We ran GAM on hexagonal digallium trisulfide (remark: doubtful: it includes the strain energy of another functional's geometry) and found that its formation energy from the elements is -0.6 eV per atom. Experimentally, Ga2S3 (Cc) has a formation enthalpy of -516.3 kJ/mol, or -1.07 eV/atom (298 K).
We ran r2SCAN on Mg3RhIn2 (Cmmm) and found that its g(E_F) is 0.38 per eV per atom.
When Ga2ZnSe3S (P1, no. 1) is calculated with r2SCAN, the slope of E_g versus pressure is 76.6 meV/GPa, the calculated band gap volume deformation potential is -3.52 eV, the calculated rate of change of the minimum vertical gap with the natural logarithm of volume is -3.52 eV and the K is 45.9 GPa.
When LiTi2(AsO4)3 (R-3c) is calculated with r2SCAN shifted to the HSE06 gap, the long-wavelength refractive index is 1.86, the optical permittivity ε_opt is 3.45, the refractive index at a wavelength of 589 nm is 1.90, the long-wavelength Δn is 0.010, the birefringence value (Δn) at λ = 589 nm is 0.014 and the Abbe coefficient is 26.